[r²SCAN+rVV10] BaTe2Y (space group R-3m, no. 166): energy above hull (E_hull) = 24 meV atom⁻¹, atomization energy per atom = 4.72 eV per atom, density of states at the Fermi level = 0.45 per eV per atom, unrenormalized Sommerfeld coefficient γ0 = 4.28 mJ/(mol K²), ρ = 5.75 g/cm³, heat of formation with spin-orbit effects included = -1.814 eV per atom
[r²SCAN+rVV10] AgCeKTe4 (space group Pmmn, no. 59): energy above hull (E_hull) = 0.0 meV atom⁻¹, atomization energy per atom = 3.65 eV per atom, density of states at the Fermi level = 0.32 per eV per atom, unrenormalized Sommerfeld coefficient γ0 = 5.25 mJ/(mol K²), ρ = 6.19 g/cm³, heat of formation with spin-orbit effects included = -1.021 eV per atom